DFT results

compound; symmetry; system; theory; remark; interaction energy of the pair (negative for attraction) [eV]
Sr₄Sn₂PO₇; Cmm2; well-separated dopants; LDA; doubtful: it includes the strain energy of another functional's geometry; -0.998
SnBGe₁₀; P1; well-separated dopants; HSE06; doubtful: it includes the strain energy of another functional's geometry; 0.011
Ru₂Co₂Cu₄Al₇Cd; I4mm; well-separated dopants; PBEsol; doubtful: the reference from which the result counts may be unsound; -0.814
MgAg5Bi2Se8; P1; close pair; r²SCAN; doubtful: the reference from which the result counts may be unsound; -0.078